Calculations on BaAuIn5 (No. 123) with SG4 yield a unit-cell volume of 184.1 Å³ and a number of atoms in the cell of 7. With DFT-r2SCAN, we obtain for MgZnWO5 (No. 15) a unit-cell volume of 887.0 Å³ and a number of atoms in the cell of 64.